Simulation summary

Sc2Ni6C (P4/mmm) by r2SCAN -> unit cell volume (9 atoms) 105.9 Å³, volume per atom 11.77 Å³
CaIn2Se4 (P-42m) by PET-OMat-S (machine-learned potential) -> unit cell volume (Z = 1) 233.0 Å³
BiCoSeO6 (P-31c) by r2SCAN+U -> unit cell volume 208.4 Å³, number of formula units Z 2, volume per atom 11.58 Å³
NaBF4 (I41/a) by PBE -> unit cell volume (24 atoms) 284.6 Å³
Ir2Pt2Be5 (I4/mmm) by r2SCAN+rVV10 -> unit cell volume 191.9 Å³, number of formula units Z 2
AlGeO3 (P-31m) by r2SCAN -> unit cell volume 116.5 Å³, number of formula units Z 2, volume per atom 11.65 Å³
Rb2BeH4 (Pnma) by r2SCAN -> unit cell volume 462.8 Å³, number of atoms in the cell 28, volume per atom 16.53 Å³
AuCu5Sn2 (Amm2) by r2SCAN -> unit cell volume 240.1 Å³, number of atoms in the cell 16
NbPd2Au (Pmmn) by r2SCAN -> unit cell volume (8 atoms) 127.4 Å³
Sc2Te (C2/m) by PBEsol -> unit cell volume (Z = 8) 609.9 Å³
Ba3In2O5ClF (I4mm) by r2SCAN -> unit cell volume 447.8 Å³, number of atoms in the cell 24
Zr6CrSb2 (P-62m) by PBEsol -> unit cell volume (9 atoms) 187.1 Å³